DFT results

rock-salt boron phosphide
functional: GFN1-xTB (tight binding)
unit cell volume (Z = 4): 84.40 Å³

tetragonal In2PAs [I-42d]
functional: DFT-PBEsol
conventional cell volume: 425.8 Å³
number of atoms in the cell: 16